Calculated properties

## C32H28N2S4 in P-1, #2
r2SCAN+rVV10 results
hole effective mass m_h* at 10° from the (100) normal: 8.2 m_0
effective mass of holes in a direction inclined at 7° to [011]: 12 m_0

## Ir6CoMn in P4/mmm, #123
r2SCAN meta-GGA results
imaginary part of the dielectric constant due to interband transitions at 3 eV: 20
imaginary part of the dielectric constant due to interband transitions at 5 eV: 7.6

## Ga2ZnGeN4 in I-42m, #121, Ge vacancy defect
r2SCAN with HSE06 band edges results
remark: further charges may be stable
luminescence band width at room temperature for capture of a hole by the defect with charge 0: 0.49 eV

## Al2CuNi in P4/mmm, #123, +2% equibiaxial strain in (001)
optB88-vdW results
average volume per atom: 12.8 Å3/atom

## Mg6PtCu5 in Cmmm
r2SCAN meta-GGA results
spectral width of the indefinite-permittivity range: 0.00 eV
absorptive part ε_2 of the interband dielectric function averaged from 800 to 2500 nm: 28

## Be2CuCa2P3 in P63/mmc, #194
r2SCAN meta-GGA results
Cu quadrupolar coupling constant C_Q (absolute value): 73.4 MHz
highest nuclear quadrupole resonance frequency of copper: 36.7 MHz
V_zz(Be): -0.09 ×10²¹ V/m²
η of the EFG at Be: 0.00
Be quadrupolar coupling constant C_Q (absolute value): 0.117 MHz
highest nuclear quadrupole resonance frequency of beryllium: 0.058 MHz

## B2SbAs in P-4m2
HSE06 hybrid DFT results
compression modulus: 126 GPa

## SnYCu in P63mc, #186
DFT (PBEsol) results
electronic DOS in a window of about ±0.2 eV centered on the Fermi energy: 0.162 states/eV per atom

## In4Mg7 in P-6m2, #187
r2SCAN meta-GGA results
remark: metallic, and in good metals electrons carry most of the heat
ratio of bulk modulus to shear modulus: 1.94
P-wave velocity V_P: 4.33 km s⁻¹
v_t: 2.39 km s⁻¹
average sound speed v_avg: 2.67 km s⁻¹
θ_D: 277 K
amorphous limit of the lattice thermal conductivity: 0.62 W/(m K)

## V3P2O8 in P21/c, #14
HSE06 hybrid DFT results
computed band-gap energy: 3.85 eV

## MgNi4O8 in R-3m, at 600 K
r2SCAN+U results
50% thermal conductivity accumulation frequency: 122 cm-1
90% thermal conductivity accumulation frequency: 282 cm-1

## NaLiTlSb in F-43m
r2SCAN shifted to the HSE06 gap with spin–orbit coupling results
n_∞: 6.54
electronic dielectric constant: 42.8
refractive index at a wavelength of 589 nm: 2.29
direct absorption onset at α = 1 μm⁻¹: 0.33 eV
computed offset of the absorption onset above the band gap: 0.11 eV
direct absorption onset at α = 10 μm⁻¹: 0.74 eV

## Cu2ZnGeSe4 in I-4, at 300 K
r2SCAN meta-GGA results
κ_lat: 6.4 W/(m K)
isotopically pure lattice thermal conductivity: 6.5 W/(m K)
phonon thermal conductivity κ_ph in grains of size 100 nm: 2.7 W/(m K)
phonon thermal diffusivity D_ph: 3.6 mm²/s
volumetric heat capacity at constant volume: 1.81 MJ/(m³ K)
heat-capacity-weighted mean anharmonic linewidth relative to frequency (%): 2.2
observed: Cu2ZnGeSe4 (phase not stated): thermal conductivity = 3.21 W/(m K) (300 K)

## Rh4Sc2GeSi in Amm2, #38
r2SCAN meta-GGA results
absorptive part ε_2 of the interband dielectric function averaged from 800 to 2500 nm: 23

## CdS0.25Se0.75 in P63mc, #186, randomly mixed alloy
r2SCAN+rVV10 results
ΔH_f: -0.74 eV/atom

## Cd2HgO3 in Imm2, #44, p-type transport
r2SCAN with spin–orbit coupling results
remark: The undoped crystal's own electrons and holes change the coefficient by 10 μV/K or more up to 10²⁰ per cm³ at 300 K, up to 10²⁰ at 600 K and up to 10²¹ at 900 K, and the second set's often at heavier doping and lower temperature too. Those values, of which some even have their sign reversed, hang on the gap, and on giving electrons and holes the same relaxation time. r2SCAN usually makes a gap too narrow. HSE06 gives these bands a gap of 0.29 eV
Seebeck coefficient at room temperature and a carrier concentration of 1e+18 cm⁻³: -87 μV K⁻¹
Seebeck coefficient at room temperature and a carrier concentration of 1e+19 cm⁻³: -25 μV K⁻¹
Seebeck coefficient at room temperature and a carrier concentration of 1e+20 cm⁻³: 219 μV K⁻¹
Seebeck coefficient at room temperature and a carrier concentration of 1e+21 cm⁻³: 106 μV K⁻¹

## HfRuCoP2 in I-4m2
HSE06 hybrid DFT results
electronic DOS in a window of about ±0.2 eV centered on the Fermi energy: 0.287 states/eV per atom

## VS2I2 in P-1, #2
r2SCAN+rVV10 results
electron band mass: 6.90 m_0

## Nb2Ta4C3As3 in C2/c, #15
r2SCAN meta-GGA results
tantalum 5d density of states at the Fermi energy per eV per tantalum atom: 0.42
niobium 4d density of states at the Fermi energy per eV per niobium atom: 0.54
carbon 2p density of states at the Fermi energy per eV per carbon atom: 0.074
arsenic 4s density of states at the Fermi energy per eV per arsenic atom: 0.014
arsenic 4p density of states at the Fermi energy per eV per arsenic atom: 0.15

## wurtz-kesterite SnCdAg2S4
HSE06 with spin–orbit coupling results
thermoelectric power of the undoped crystal along its lowest-resistivity direction at 900 K: -674 μV K⁻¹
Seebeck coefficient α without doping (second most conductive axis, T = 900 K): -679 μV K⁻¹
thermopower S at 900 K (undoped, direction of third-highest electrical conductivity): -674 μV K⁻¹

## Be2NaRb7O6 in P-1, #2
r2SCAN meta-GGA results
avg. Bader charge (Rb): 0.79 e
avg. Bader charge (Na): 0.85 e
avg. Bader charge (Be): 1.72 e
avg. Bader charge (O): -1.64 e

## K2Ca2SbBi in P4mm, #99
BLYP results
ΔH_f: -0.88 eV/atom

## Zr6Bi2P in P-62m
r2SCAN meta-GGA results
intrinsic resistivity at 300 K: 140.0 μΩ-cm

## Te90Sb10 glass
r2SCAN+rVV10 results
remark: a learned potential made the glass; this method failed its lab check; its conductivities tend to be low
Allen–Feldman thermal conductivity κ_AF at room temperature: 0.150 W/(m K)
thermal diffusivity α at room temperature: 0.134 mm²/s

## InRhY4Ge4 in C2/m, #12
r2SCAN meta-GGA results
N(E_F): 0.30 per eV per atom

## Pt5Hf3 in P4/mmm, #123
r2SCAN meta-GGA results
shortest Hf–Pt distance: 2.73 Å
NN Pt–Pt separation: 2.79 Å

## In4NPAs2 in P-42m, #111
DFT (PBEsol) results
remark: without LO-TO splitting
highest optical phonon frequency at Γ: 416 cm-1

## SnBiF5 in C2/c, #15
r2SCAN meta-GGA results
remark: has imaginary modes
electronic dielectric constant: 2.91
refractive index n: 1.70
linear birefringence: 0.087
normal-incidence reflectance below the band gap: 0.068
electronic polarizability volume: 13.0 Å³ per formula unit
highest infrared-active longitudinal optical mode frequency: 482 cm-1

## Ti3MoAs4 in P-3m1
r2SCAN meta-GGA results
V_zz(Mo): -8.63 ×10²¹ V/m²
η of the EFG at Mo: 0.04
Mo quadrupolar coupling constant C_Q (absolute value): 4.59 MHz
highest nuclear quadrupole resonance frequency of molybdenum: 1.38 MHz

## MgAgAs-type SnAuSc, Au vacancy defect, at the chemical potential limit most favorable to the defect
r2SCAN with HSE06 band edges results
formation energy at the VBM for charge state 0: 0.97 eV
formation energy at the VBM for charge state -1: 1.00 eV

## F-43m BP(110) on P2/c MgWO4(010)
r2SCAN+rVV10 with HSE06 band edges results
valence band discontinuity ΔE_v (positive if higher in BP): 2.97 eV
conduction band discontinuity ΔE_c (positive if higher in BP): 0.109 eV

## ZnNiPr in P-62m, #189
r2SCAN meta-GGA results
imaginary part of the dielectric constant due to interband transitions at 0.5 eV: 94
imaginary part of the dielectric constant due to interband transitions at 0.75 eV: 59
imaginary part of the dielectric constant due to interband transitions at 1 eV: 40
imaginary part of the dielectric constant due to interband transitions at 1.25 eV: 33
imaginary part of the dielectric constant due to interband transitions at 1.5 eV: 23
imaginary part of the dielectric constant due to interband transitions at 2 eV: 21